Task: estimate the LAK result for Ag2Sb in Fm-3m.
Answer: cell volume V (Z = 4) 306.7 Å³

Q: What does PBEsol give for CsLiHg4Bi2 in P3m1?
A: The cell volume V (8 atoms) is 247.9 Å³.

Task: estimate the PET-OMat-S (machine-learned potential) result for VAuZn$_{2}$ in P4/mmm.
Answer: cell volume V 60.40 Å³ and number of atoms in the cell 4

Task: estimate the r²SCAN result for BaRhNpS$_{3}$ in P2$_{1}$/m.
Answer: cell volume V (12 atoms) 303.7 Å³

Q: What does r²SCAN give for Ag$_{2}$InAlO$_{4}$ in P$\bar{3}$m1?
A: The cell volume V is 102.7 Å³ and the number of formula units Z is 1.

Q: What does HSE06 give for In5PAs4 in Imm2?
A: The cell volume V is 556.7 Å³, the number of atoms in the cell is 20 and the volume per atom is 27.83 Å³.

Task: estimate the PBEsol result for SnS (stannous sulfide) in Pnma.
Answer: cell volume V 187.8 Å³ and number of atoms in the cell 8

Q: What does PBE give for SiGeO4 in Cmmm?
A: The cell volume V is 106.4 Å³ and the number of atoms in the cell is 12.

Q: What does MACE-MPA-0 (machine-learned potential) give for MnNi$_{3}$Zn$_{2}$ in P$\bar{3}$m1?
A: The cell volume V (Z = 2) is 146.0 Å³.

Task: estimate the AM05 result for Cu (copper).
Answer: cell volume V (4 atoms) 45.32 Å³ and volume per atom 11.33 Å³

Q: What does GAM give for NiCuPb$_{2}$ in P$\bar{3}$m1?
A: The cell volume V (Z = 1) is 88.62 Å³.

Q: What does SevenNet-0 (machine-learned potential) give for Pt in Cmcm?
A: The cell volume V is 62.95 Å³, the number of atoms in the cell is 4 and the volume per atom is 15.74 Å³.